Computed values

compound  symmetry  case  theory  remark  result  expt.
monoclinic CrRbO3Cl  P21/c  -  DFT-r2SCAN  -  highest polar LO phonon frequency 1045 cm^-1  -
rhombohedral Ti3Zn2O8  R-3m  -  DFT-r2SCAN  -  in-plane (ab) electron effective mass 1.0 m0; electron m* (∥ c) 0.86 m0  -
beta-phase Ga2O3(100) contacted by Pt(110), with hydrogen in an interstitial site at the interface  -  sheet concentration of 1.89×10¹⁴ atoms/cm²  DFT-r2SCAN  the contact is strongly strained; a lone dopant may differ; an idealized interface; this method failed its lab check on Si and Ge  E(interstitial, bulk β-Ga2O3) − E(main interface site) 1.40 eV; energy difference, interfacial interstitial minus principal interface site 0.00 eV; interstitial energy in the platinum interior with respect to the main interface site 0.96 eV; energy difference ΔE for Pt-site substitution in bulk-like Pt, measured from the main interface site 0.90 eV  -
non-crystalline germanium-antimony-tellurium (25 at.% Ge, 9 at.% Sb and 66 at.% Te)  -  -  DFT-HSE06  a learned potential made the glass  calculated energy gap excluding band tails 1.195 eV  -
tetragonal FeKCs2OF5  I4mm  -  DFT-HSE06  -  largest absolute integrated magnetization in any Fe atomic sphere 3.13 μ_B; largest absolute integrated magnetization in any O atomic sphere 0.10 μ_B  -
orthorhombic GaMg2SbN4  Pmn21  -  DFT-r2SCAN  signs depend on the cell's orientation  SHG coefficient d32 2.02 pm/V; SHG coefficient d33 0.07 pm/V; SHG coefficient d31 0.02 pm/V  -
tetragonal Al2PdHf  P4/mmm  -  DFT-PBEsol  -  electrical resistivity at 300 K 13.3 μΩ cm  -
orthorhombic C5Si3  Amm2  -  WC  -  density of states N(E) averaged over approximately EF ± 0.2 eV 0.066 states/eV per atom  -
hexagonal TiLa3Sb5  P63/mcm  -  r2SCAN+rVV10  -  mean La Bader volume 22.8 Å3; mean Ti Bader volume 12.1 Å3; mean Sb Bader volume 33.6 Å3  -
triclinic MgAgPO4  P-1  -  DFT-r2SCAN  -  valence-band separation Ev1 − Ev2 0.15 eV  -
tetragonal WMnCu6Se8  P-4m2  As atom occupying a Se lattice site (next to 3 Cu and 1 Mn), 1 out of 16  DFT-r2SCAN  -  a-axis length 7.904 angstrom; unit-cell edge length c 5.595 angstrom; ⟨d⟩ from the doped site to its 4 NNs 2.374 angstrom; volume change per atom 0.172 %  -
CsAuAl2Br8  R-3  -  r2SCAN+rVV10 shifted to the HSE06 gap  -  long-wavelength refractive index 1.87; optical permittivity ε_opt 3.50; n(589 nm) 1.91; long-wavelength birefringence 0.008; Δn at 589 nm 0.009; Abbe's number 28  -
Co4InSn2Sb  I4/mmm  on the lattice of Ag4InSn2Sb  DFT-PBEsol  -  mean nearest-neighbour distance 2.702 angstrom; mean bond length between the Co site and its 6 nearest neighbours 2.844 angstrom  -
orthorhombic VMnCuO4  Cmcm  -  r2SCANh  -  calculated Eg 2.10 eV  -
Sr2CoReO6  R-3  -  r2SCAN+U  -  interband imaginary permittivity ε″ at 3 eV 1.1; interband imaginary permittivity ε″ at 5 eV 3.5  -
Y2O2(TeO3)  P21/c  -  DFT-HSE06  -  calculated Eg 4.80 eV  -
cubic VCuO3  Im-3  -  DFT-r2SCAN  -  Curie point Tc 288 K; mean-field transition temperature TMF 353 K; asymptotic Curie temperature 353 K  VCuO3 (α): Curie-Weiss temperature -154 K
monoclinic MoTi2Ge2  C2/m  -  DFT-r2SCAN  -  atomic volume 16.3 Å³/atom  -
orthorhombic CoLu3  Pnma  -  DFT-r2SCAN  -  atomic volume 23.1 Å³/atom  -
tetragonal VHf3CN2  I4mm  -  DFT-PBEsol  -  lowest optical-branch frequency at the BZ center (negative for an imaginary mode) 135.8 cm^-1; basal-plane ρe-ph at room temperature 61.13 μΩ cm; phonon contribution to the c-axis resistivity at room temperature 82.28 μΩ cm; electron-phonon interaction constant lambda 0.634; electronic MFP λe (T = 300 K) 2.498 nm  -
SmOCl  P4/nmm  -  DFT-r2SCAN  -  basal-plane hole effective mass 1.5 m0; hole mass parallel to the c-axis 5.5 m0  -
TaNiAl2  P4/mmm  (110) surface, 10.0 Å film  DFT-HSE06  -  calculated Eg 0.00 eV  -
Y4O4Te3  Amm2  -  DFT-r2SCAN  -  me*[100] 0.10 m0; electron effective mass me* along the b direction 2.4 m0; electron m* (∥ c) 8.7 m0  -
cubic CoIrMnGe  F-43m  -  DFT-PBEsol  -  atomic volume 12.7 Å³/atom  -